- intermetallic Pt3FeNi4 [Pmm2]: PBEsol theoretical density 14.58 g cm⁻³, nearest-neighbor distance averaged over all atoms 2.504 Å, unit cell dimension a 2.641 Å, lattice parameter b 3.584 Å, c 10.54 Å, average of the 12 shortest interatomic distances from the Fe site 2.610 Å
- amorphous Si85P15 oxide: r2SCAN+rVV10 (remark: a learned potential made the glass) density (d) 2.269 g cm⁻³, elastic modulus 64.554 GPa, average number of nearest neighbors per cation 4.036, bond length (mean) 1.610 Å, ΔE_form -2.844 eV/atom
- CrB-type YSi [Cmcm]: r²SCAN theoretical density 4.47 g cm⁻³, E_hull (compound itself excluded from the hull) -77 meV atom⁻¹, cohesive energy (E_coh) 5.30 eV/atom, total density of states (TDOS) at E_F 0.47 per eV per atom [observed: density = 4.515 g/cm³ (X-ray)]
- Ti2ReB2 [P4/mbm]: r²SCAN theoretical density 9.06 g cm⁻³, E_hull (compound itself excluded from the hull) -45 meV atom⁻¹, cohesive energy (E_coh) 6.76 eV/atom, total density of states (TDOS) at E_F 0.21 per eV per atom